First-principles data

crystal & symmetry & theory & remark & enthalpy of mixing ΔH$_{mix}$ from the R3m end members Bi$_2$Sb$_2$S$_3$Te$_3$ and Bi$_2$Sb$_2$S$_3$Se$_3$ [meV per atom] \\
\hline
Bi2Sb2S3TeSe2 & Pm & DFT (LDA) & doubtful: it includes the strain energy of another functional's geometry & 3.461 \\